r2SCAN+U run on rhombohedral Ca2ErUO6 (R3, rhombohedral) finished: electron effective mass = 6.50 m_e
DFT (r2SCAN) run on orthorhombic ZnB2O4 (zinc metaborate) (Cccm, orthorhombic) finished: electron effective mass = 0.55 m_e
DFT (r2SCAN) run on pyrochlore yttrium dititanate finished: electron effective mass = 1.20 m_e
DFT (r2SCAN) run on rhombohedral ordered Mg0.75Cd0.25CO3 (R32, rhombohedral) finished: electron effective mass = 0.99 m_e